{"formula": "LaAg₂Al₂ (100)", "sg": "#129", "case": "13.2 Å film", "xc": "HSE", "calculated band gap [eV]": 0.00}
{"formula": "Sm₃Pd₇Ga₄", "sg": "#12", "xc": "r²SCAN", "remark": "4f levels left out", "calculated band gap [eV]": 0.00}